| crystal | space group | method | result |
|---|---|---|---|
| Y2Hf2Ru3Ir | I4mm | HSEsol | unit cell volume (Z = 2) 283.3 Å³ |
| Al2Li2SSe3 | C2, monoclinic | r2SCAN50 | cell volume 349.1 Å³; number of atoms in the cell 16 |
| Si4C12ClF15 | P3 | r2SCAN+rVV10 | volume of the conventional unit cell (Z = 2) 867.8 Å³ |
| copper indium fluoride (CuInF4) | C2/m, monoclinic | DFT-PBEsol | volume of the conventional unit cell 168.5 Å³; number of formula units Z 2 |
| CuPt-ordered InGaAs2 | R3m | DFT-PBEsol | unit cell volume (hexagonal axes) 305.0 Å³; number of formula units Z 3; volume per atom 25.42 Å³ |
| SnHfGe2O8 | Imm2, orthorhombic | PET-MAD-S 1.6 (machine-learned potential) | unit-cell volume (Z = 2) 260.3 Å³ |
| potassium gold chloride (K5AuCl4) | C2/m, monoclinic | PET-OMat-S (machine-learned potential) | unit cell volume (20 atoms) 678.8 Å³ |
| Mg-Sc-Ni compound Mg4Sc5Ni | P4/mmm, tetragonal | DFT-r2SCAN | cell volume V 218.6 Å³; number of atoms in the cell 10; volume per atom 21.86 Å³ |
| barium uranium gold silicide (BaUAu4Si4) | P4/mmm, tetragonal | DFT-PBE | unit cell volume 200.8 Å³; number of formula units Z 1 |
| vacancy-ordered double perovskite WCs2Cl6 | Fm-3m, cubic | DFT-PBE | volume of the unit cell 1173 Å³; number of formula units Z 4 |
| ZrSn3S6Se2 | R-3m | PET-MAD-S 1.6 (machine-learned potential) | conventional cell volume (hexagonal axes, 36 atoms) 889.0 Å³ |
| francium calcium telluride (Fr2CaTe2) | Ibam, orthorhombic | DFT-PBEsol | cell volume V 991.3 Å³; number of formula units Z 4 |
| Pd-In-Al compound Pd2InAl | P4/mmm, tetragonal | r2SCAN-L | unit cell volume 64.48 Å³; number of formula units Z 1 |
| ZrClF | P6_3/mmc, hexagonal | DFT (LDA) | conventional cell volume 127.5 Å³; number of formula units Z 2 |
| SBr2 | Aea2, orthorhombic | r2SCAN+rVV10 | unit cell volume (Z = 4) 379.4 Å³; volume per atom 31.62 Å³ |
| SnGeO4 | P-421m | PET-OMAD-S (machine-learned potential) | cell volume V 129.1 Å³; number of formula units Z 2 |